crystal; symmetry; theory; remark; net magnetic moment [μB per formula unit]
Ba2 Mg1 O6 Rh1; Fm-3m; HSE06; not the ground state; 3.0
Co1 Ni2 Pt1; Pmmm; LDA; another spin order may be lower; 3.22
Ge3 Ru2; I4/mmm; LDA; another spin order may be lower; 0.74
PuBr3-type NdBr3; -; rVV10+U; other calculations of this phase find no net moment; 3.0
Sr4S3; I-43m; r2SCAN; -; 0.00
Ag40GaSb7S32; Cm; r2SCANh; -; 0.00
O3 Sb1 Tl1; P-31c; r2SCAN; -; 0.00
Ca1 F6 Fe1 Li1; P-31c; r2SCANh; the magnetic order is undecided; 0.00
Cd1 Cu1 O2; I-42d; WC; another spin order may be lower; 0.90
Al1 Ni4; Imma; LDA; -; 0.47
Cu2 Se1 Si1 Te2; Cmc2_1; r2SCAN; -; 0.00
epsilon-FeSi; P2_13; BLYP; -; 0.00
Al2SnCl8; C2/c; r2SCAN+rVV10; -; 0.00
Nb3 Ta2 Te4; C2/m; r2SCAN; -; 0.00
Au2 K1 Lu3 O6; R-3m; PBE; -; 0.00
Fe1 Li4 N2; Immm; HSE06; doubtful: this method may have relaxed the cell to another structure than the given one; 2.42
monoclinic CuO; -; PBE+D3; -; 0.00
Ca1 H1 O4 P1; C2; r2SCAN; -; 0.00
Cs4V5O12; P-3m1; r2SCAN; another spin order may be lower; 5.00
Br2 Cl2 K1 Mn1; R3; PBE; -; 0.00
As1 Cl1 Mn2; P4mm; LDA; not the ground state; 2.87
O7 Si2 V2; P-1; r2SCAN+U; -; 0.00
B1 Co3 Fe1 Gd1; P6/mmm; PBE+U; another spin order may be lower; 2.45
Ni2O3; R-3; r2SCANh; -; 0.00